First-principles data

formula; symmetry; theory; result
intermetallic La2RhIrSn4; Amm2, no. 38; r2SCAN; "states at the Fermi level per eV per atom of its element (La 5d) 0.54; states at the Fermi level per eV per atom of its element (La 4f) 0.086; states at the Fermi level per eV per atom of its element (Rh 4d) 0.40; states at the Fermi level per eV per atom of its element (Ir 5d) 0.43; states at the Fermi level per eV per atom of its element (Sn 5s) 0.041; states at the Fermi level per eV per atom of its element (Sn 5p) 0.26"
intermetallic La12ZnSn3; P4/mmm, no. 123; r2SCAN; "states at the Fermi level per eV per atom of its element (La 5d) 1.32; states at the Fermi level per eV per atom of its element (La 4f) 0.15; states at the Fermi level per eV per atom of its element (Zn 3d) 0.013; states at the Fermi level per eV per atom of its element (Sn 5s) 0.020; states at the Fermi level per eV per atom of its element (Sn 5p) 0.38"
gold indium antimonide (Au4InSb2); P-1, no. 2; r2SCAN; "states at the Fermi level per eV per atom of its element (Au 5d) 0.10; states at the Fermi level per eV per atom of its element (In 5s) 0.11; states at the Fermi level per eV per atom of its element (In 5p) 0.33; states at the Fermi level per eV per atom of its element (Sb 5s) 0.046; states at the Fermi level per eV per atom of its element (Sb 5p) 0.56"
La2MgNi3Ga4; P-4m2; r2SCAN; "states at the Fermi level per eV per atom of its element (La 5d) 0.82; states at the Fermi level per eV per atom of its element (La 4f) 0.079; states at the Fermi level per eV per atom of its element (Ni 3d) 0.58; states at the Fermi level per eV per atom of its element (Ga 4s) 0.028; states at the Fermi level per eV per atom of its element (Ga 4p) 0.67"
Zr8Ge2C3N3; P-3m1, no. 164; r2SCAN; "states at the Fermi level per eV per atom of its element (Zr 4d) 0.46; states at the Fermi level per eV per atom of its element (Ge 4s) 0.022; states at the Fermi level per eV per atom of its element (Ge 4p) 0.27; states at the Fermi level per eV per atom of its element (C 2p) 0.086; states at the Fermi level per eV per atom of its element (N 2p) 0.093"
Sr8Cu4Mn6O15S4; C2/m; r2SCAN; "states at the Fermi level per eV per atom of its element (Sr 4d) 0.008; states at the Fermi level per eV per atom of its element (Cu 3d) 0.003; states at the Fermi level per eV per atom of its element (Mn 3d) 0.19; states at the Fermi level per eV per atom of its element (O 2p) 0.051; states at the Fermi level per eV per atom of its element (S 3p) 0.004"
intermetallic La2ZnGa; P4/mmm, no. 123; r2SCAN; "states at the Fermi level per eV per atom of its element (La 5d) 1.19; states at the Fermi level per eV per atom of its element (La 4f) 0.15; states at the Fermi level per eV per atom of its element (Zn 3d) 0.018; states at the Fermi level per eV per atom of its element (Ga 4s) 0.049; states at the Fermi level per eV per atom of its element (Ga 4p) 0.60"
intermetallic Ru2MoGa; P4/mmm, no. 123; r2SCAN; "states at the Fermi level per eV per atom of its element (Ru 4d) 0.52; states at the Fermi level per eV per atom of its element (Mo 4d) 1.05; states at the Fermi level per eV per atom of its element (Ga 4s) 0.017; states at the Fermi level per eV per atom of its element (Ga 4p) 0.060"
intermetallic Li3Mg3In2; R3m, no. 160; r2SCAN; "states at the Fermi level per eV per atom of its element (In 5s) 0.026; states at the Fermi level per eV per atom of its element (In 5p) 0.66"
samarium osmium boride (SmOs4B4); P42/n, no. 86; r2SCAN; "states at the Fermi level per eV per atom of its element (Sm 5d) 0.33; states at the Fermi level per eV per atom of its element (Os 5d) 1.27; states at the Fermi level per eV per atom of its element (B 2p) 0.19"
Ti3Fe8Si; R3m; r2SCAN; "states at the Fermi level per eV per atom of its element (Ti 3d) 0.52; states at the Fermi level per eV per atom of its element (Fe 3d) 0.46; states at the Fermi level per eV per atom of its element (Si 3p) 0.42"
strontium monofluoride (SrF); Fddd, no. 70; r2SCAN; "states at the Fermi level per eV per atom of its element (Sr 4d) 0.43; states at the Fermi level per eV per atom of its element (F 2p) 0.013"